{"formula": "barium calcium tungstate", "sg": "I4/m, no. 87", "case": "N at the O position, 4e site (0, 0, 0.27)", "xc": "HSE06", "(2+/3+) triple donor level above the valence band [eV]": 0.84, "(2+/3+) triple donor level below the conduction band [eV]": 3.48, "(+/2+) double donor level above the valence band [eV]": 1.68, "(+/2+) double donor level below the conduction band [eV]": 2.65, "(-/+) transition level above the valence band [eV]": 1.95, "(-/+) transition level below the conduction band [eV]": 2.38}
{"formula": "ZrAgKSeS2", "sg": "P21/m, no. 11", "case": "at T = 300 K", "xc": "r2SCAN", "phonon frequency below which 50% of the heat is carried [1/cm]": 31, "phonon frequency below which 90% of the heat is carried [1/cm]": 141}
{"formula": "InSiP", "sg": "R3m, no. 160", "xc": "r2SCAN", "mass per unit volume [g/cm3]": 4.061, "mean distance to the closest neighbouring atom [Å]": 2.422, "cell length a [Å]": 4.038, "c-axis length [Å]": 30.21, "mean In-site bond distance (CN = 4) [Å]": 2.537}
{"formula": "PuY3Li3Se8", "sg": "R-3m, no. 166", "xc": "r2SCAN+rVV10", "computed minimum vertical gap between the valence and conduction bands [eV]": 0.82}
{"formula": "AgLaCa2Se4", "sg": "P2/m, no. 10", "case": "holes", "xc": "HSE06+SOC", "thermoelectric power at 600 K and a carrier density of 1e+18 cm⁻³ [μV/K]": 709, "thermoelectric power at 600 K and a carrier density of 1e+19 cm⁻³ [μV/K]": 511, "thermoelectric power at 600 K and a carrier density of 1e+20 cm⁻³ [μV/K]": 318, "thermoelectric power at 600 K and a carrier density of 1e+21 cm⁻³ [μV/K]": 149}
{"formula": "Sc2CoAlO6", "sg": "R3", "xc": "AM05", "reciprocal of the direction-averaged inverse hole effective mass [mₑ]": 3.863}
{"formula": "tau7-Al3Fe2Si3", "xc": "r2SCAN", "rms vibrational amplitude of iron along a single axis at T = 298 K [Å]": 0.056, "rms vibrational amplitude of aluminum along a single axis at T = 298 K [Å]": 0.085, "rms vibrational amplitude of silicon along a single axis at T = 298 K [Å]": 0.079}
{"formula": "InMg2CuS4", "sg": "I-42m, no. 121", "case": "Ni at the Mg position", "xc": "r2SCAN with HSE06 band edges", "remark": "further charges may be stable", "PL band width W(300 K) for electron capture by the +1 state [eV]": 0.26}
{"formula": "beta-BiKP2Se6", "xc": "r2SCAN+rVV10", "energy above hull (E_hull) [meV/atom]": 0.0, "E_coh [eV per atom]": 3.17, "mass per unit volume [g/cm3]": 4.82, "formation enthalpy with spin-orbit coupling [eV per atom]": -0.464}
{"formula": "MgIrGe", "sg": "Pnma", "xc": "r2SCAN", "average Bader volume of Mg [Å3]": 5.8, "average Bader volume of Ir [Å3]": 25.7, "average Bader volume of Ge [Å3]": 17.5}
{"formula": "nickel metasilicate", "sg": "R-3, no. 148", "case": "at the lattice parameters of NiGeO3", "xc": "TASK", "computed VBM–CBM gap [eV]": 2.16}
{"formula": "GaFe2Zr2", "sg": "P4/mbm, no. 127", "xc": "r2SCAN", "lightness (L*)": 79, "color coordinate a*": -1, "yellowness (b*)": 1, "chroma (C*_ab)": 2}